At the r²SCAN level, Sc<sub>3</sub>RhIn<sub>2</sub>Al<sub>3</sub> [#189] shows a real part of the dielectric function at 633 nm of 0.65 and an ε″(633 nm) of 20. At the r²SCAN level, Tb<sub>5</sub>Si<sub>3</sub>C [#193] shows a real part of the dielectric function at 633 nm of 7.2 and an ε″(633 nm) of 14. At the r²SCAN+rVV10 level, La<sub>3</sub>PTe<sub>2</sub> [#12] shows a real part of the dielectric function at 633 nm of 4.1 and an ε″(633 nm) of 1.8. At the r²SCAN level, CaRhIr [#74] shows a real part of the dielectric function at 633 nm of -19 and an ε″(633 nm) of 30.